crystal	symmetry	functional	remark	result
Al3InO4	Amm2	HSE	-	volume of the unit cell 223.4 Å³; number of formula units Z 2; volume per atom 13.97 Å³
aluminium bromide	C2/m	PBE+D3(BJ)	-	unit cell volume (Z = 4) 434.3 Å³; volume per atom 27.14 Å³
B2 osmium monosilicide	-	GGA-PBE	-	cell volume 25.88 Å³; number of atoms in the cell 2
Ba2Y2Sc6Zn2In2O3	I4/mmm	r²SCAN	-	volume of the unit cell 751.4 Å³; number of formula units Z 2; volume per atom 22.10 Å³
Ba3ZrSn2O9	P4/mmm	r²SCAN	-	volume of the unit cell (Z = 1) 215.5 Å³
A15 vanadium-gallium	-	mBEEF	-	volume of the unit cell 106.7 Å³; number of atoms in the cell 8; volume per atom 13.34 Å³
RbCdAsF6	P312	LDA	-	volume of the conventional unit cell 162.0 Å³; number of formula units Z 1
Mo6AlPt	Pm-3	GGA-PBEsol	-	volume of the unit cell 120.8 Å³; number of formula units Z 1; volume per atom 15.10 Å³
β1-NiZn	-	AM05	-	volume of the conventional unit cell 22.96 Å³; number of atoms in the cell 2
Li3SbTe4	Pm-3m	GGA-PBEsol	-	cell volume V (8 atoms) 203.6 Å³; volume per atom 25.46 Å³
Sc2Ti2O7	Fd-3m	rigid-ion Morse (force field)	-	conventional cell volume 975.9 Å³; number of formula units Z 8; volume per atom 11.09 Å³
CrPt5	P4/mmm	WC	-	conventional cell volume (6 atoms) 87.18 Å³
TiRh3	Pm-3m	GGA-PBEsol	-	unit-cell volume 54.82 Å³; number of atoms in the cell 4; volume per atom 13.70 Å³
HgCuBrI	P3m1	WC	-	unit cell volume (4 atoms) 122.4 Å³; volume per atom 30.59 Å³
Nb5Ni2	I4/mmm	GGA-PBEsol	-	conventional cell volume 217.8 Å³; number of formula units Z 2; volume per atom 15.56 Å³
Y2IrGe2	C2/m	r2SCAN+rVV10	-	unit-cell volume 410.0 Å³; number of formula units Z 4
CaLa2As2	P4/mbm	PET-OMat-S (machine-learned potential)	-	volume of the unit cell (10 atoms) 279.6 Å³
lanthanum copper oxysulfide	P4/nmm	MS2	-	volume of the unit cell (8 atoms) 132.6 Å³
AgInCuSn	Pmn2_1	CHGNet 0.3.0 (machine-learned potential)	doubtful: it relaxed to a cell whose proportions differ from the given one's by over 8%	volume of the conventional unit cell (Z = 2) 167.5 Å³
argon	R-3m	rev-vdW-DF2	-	unit-cell volume (hexagonal axes, 9 atoms) 329.1 Å³; volume per atom 36.57 Å³
In3Al2As3Sb2	R3m	HSE	-	volume of the conventional unit cell (hexagonal axes) 861.9 Å³; number of formula units Z 3
TaNb2HfO8	Pmmm	GGA-PBEsol	-	cell volume (Z = 1) 142.5 Å³
InGa2Al2N5	I4mm	r²SCAN	-	conventional cell volume 195.1 Å³; number of formula units Z 2
Sn2Pb3Se3Te2	R-3m	GGA-PBEsol	-	unit cell volume (hexagonal axes) 883.2 Å³; number of atoms in the cell 30